Simulation summary

Within PBEsol, ScZrRuIr (F-43m) is found to have a unit cell volume (Z = 4) of 265.6 Å³ and a volume per atom of 16.60 Å³. SrBa (Pm-3m) was studied in r²SCAN+D3(BJ)+SOC, where its unit cell volume equals 118.5 Å³, its number of formula units Z equals 1 and its volume per atom equals 59.27 Å³. Zn3O2S (P1) was studied in r²SCAN+rVV10, where its unit cell volume equals 1015 Å³ and its number of formula units Z equals 12. Pb2PtSn3O12 (Cmmm) was studied in r²SCAN+rVV10, where its unit cell volume equals 446.8 Å³, its number of atoms in the cell equals 36 and its volume per atom equals 12.41 Å³. Sc4Te3Se (C2/m) was studied in r2SCAN, where its unit cell volume equals 779.3 Å³ and its number of formula units Z equals 4. half-Heusler hafnium nickel tin (F-43m) was studied in optB88-vdW, where its unit cell volume (Z = 4) equals 231.1 Å³. V8C7 (P4332) was studied in r2SCAN, where its unit cell volume (Z = 4) equals 572.4 Å³ and its volume per atom equals 9.540 Å³. SrClF (F-43m) was studied in PBEsol, where its unit cell volume equals 268.6 Å³, its number of formula units Z equals 4 and its volume per atom equals 22.38 Å³. Sn3Si (P-4m2) was studied in PET-OMAD-S (machine-learned potential), where its unit cell volume equals 122.6 Å³ and its number of atoms in the cell equals 4. Within HSE06+D3, Ba(AsF6)2 (barium hexafluoroarsenate) (P-4m2) is found to have a unit cell volume of 247.2 Å³, a number of formula units Z of 1 and a volume per atom of 16.48 Å³. Within r²SCAN+D3(BJ), Ba2IrO3 (Immm) is found to have a unit cell volume (12 atoms) of 207.1 Å³. Within PBEsol, Gd3MgCd12 (P-6m2) is found to have a unit cell volume of 359.8 Å³ and a number of formula units Z of 1. Co11Ni12B6 (Fm-3m) was studied in r2SCAN, where its unit cell volume equals 1109 Å³ and its number of formula units Z equals 4. HfSSe (C2/c) was studied in r²SCAN+D3(BJ), where its unit cell volume (Z = 8) equals 569.1 Å³. SrNi5GaP2 (Cmcm) was studied in r2SCAN, where its unit cell volume equals 504.7 Å³ and its number of formula units Z equals 4. Within EAM (force field), CoPdFe (Imm2) is found to have a unit cell volume (6 atoms) of 75.98 Å³.